Computed values

* Be4SiC3 (space group I-4m2, No. 119): AFQMC on cohesion (with the RPA's size correction) auxiliary-field QMC cohesive energy E_coh 5.37 eV/atom, correlation share of E_coh 29 %
* ZnIn2SnO6 (space group R3, No. 146): AFQMC on cohesion (with the RPA's size correction) auxiliary-field QMC cohesive energy E_coh 4.47 eV/atom, correlation share of E_coh 45 %
* α-AlF3 (space group R-3c): AFQMC on cohesion (with the RPA's size correction) auxiliary-field QMC cohesive energy E_coh 5.43 eV/atom, correlation share of E_coh 23.5 % [lab value: cohesive energy 2067.5 kJ/mol (298.15 K, enthalpy of atomisation at 298 K)]